Simulation summary

formula; functional; volume change on forming from the elements [%]; heat of formation [eV/atom]; energy above competing phases [eV/atom]
PtAl alloyed with Pd at 6 of 12 Pt positions; r²SCAN; -6.91; -1.04; -0.017